Computed values

| Crystal | Space group | System | Functional | Result |
|---|---|---|---|---|
| rhombohedral KHf2TiN4 | R3m | - | r2SCAN meta-GGA | ΔHf -1.58 eV/atom |
| monoclinic RbBaMnS4 | P21/m | - | r²SCAN+rVV10 | shortest Mn–S bond length 2.09 Å; shortest Ba–S bond length 3.13 Å; shortest Rb–S bond length 3.40 Å |
| Nb3VB8 | P6/mmm | (11-28) surface | r2SCAN meta-GGA | WF 4.37 eV |
| YbIrSi | Pnma | - | r2SCAN meta-GGA | ΔHf -1.02 eV/atom |